Simulation summary

RuVSbO6 (P42nm) by r²SCAN => ρ 6.31 g cm⁻³, cohesive energy 5.17 eV per atom, DOS(EF) 0.22 per eV per atom
NaCuZrS3 (Cmcm) by GGA-PBE => ρ 3.80 g cm⁻³, E_compound − E_competing phases -40 meV/atom, cohesive energy 4.55 eV per atom
NaPF6 (sodium hexafluorophosphate) (P-31c) by r²SCAN => ρ 2.83 g cm⁻³, E_compound − E_competing phases -124 meV/atom, cohesive energy 4.17 eV per atom; vs expt.: NaPF6 (Fm-3m): density = 2.369 g/cm³ (298 K)
K6Ni2Sn5As7 (P3m1) by r²SCAN => ρ 4.25 g cm⁻³, E_compound − E_competing phases 43 meV/atom, cohesive energy 2.99 eV per atom, DOS(EF) 0.10 per eV per atom
Li2MgGe (Fm-3m) by r²SCAN => ρ 2.94 g cm⁻³, E_compound − E_competing phases 86 meV/atom, cohesive energy 2.48 eV per atom, DOS(EF) 0.17 per eV per atom
Na2MgSn (P63/mmc) by r²SCAN+rVV10 => ρ 2.88 g cm⁻³, E_compound − E_competing phases -35 meV/atom, cohesive energy 2.17 eV per atom
LuHfTi2Ge2 (P4/nmm) by r²SCAN => ρ 8.72 g cm⁻³, E_compound − E_competing phases 27 meV/atom, cohesive energy 5.38 eV per atom, DOS(EF) 0.48 per eV per atom
Li2MgBiH (Immm) by optB86b-vdW => ρ 4.71 g cm⁻³, E_compound − E_competing phases 138 meV/atom, DOS(EF) 0.20 per eV per atom
Sr5Mn5Zn4Ge10 (I-4) by r²SCAN => ρ 5.60 g cm⁻³, E_compound − E_competing phases 41 meV/atom, cohesive energy 3.35 eV per atom, DOS(EF) 0.37 per eV per atom
FeRhSi (Pnma) by r²SCAN => ρ 8.04 g cm⁻³, cohesive energy 5.42 eV per atom, DOS(EF) 0.46 per eV per atom
CsNb3Se6 (P6322) by r²SCAN => ρ 4.93 g cm⁻³, cohesive energy 4.70 eV per atom, DOS(EF) 0.67 per eV per atom
K3AgS2 (Ibam) by r²SCAN+rVV10 => ρ 2.59 g cm⁻³, E_compound − E_competing phases 36 meV/atom, cohesive energy 3.02 eV per atom
FeCoIr2 (Pmm2) by r²SCAN => ρ 15.93 g cm⁻³, E_compound − E_competing phases 53 meV/atom, cohesive energy 5.98 eV per atom, DOS(EF) 0.66 per eV per atom
Lu2MgSe4 (Fd-3m) by r²SCAN+rVV10 => ρ 6.18 g cm⁻³, E_compound − E_competing phases -2 meV/atom, cohesive energy 5.03 eV per atom
sulvanite copper niobium sulfide (P-43m) by r²SCAN => ρ 4.14 g cm⁻³, E_compound − E_competing phases -60 meV/atom, cohesive energy 4.46 eV per atom
K2Ca3Ge8 (Pm) by r²SCAN => ρ 3.67 g cm⁻³, E_compound − E_competing phases 90 meV/atom, cohesive energy 3.39 eV per atom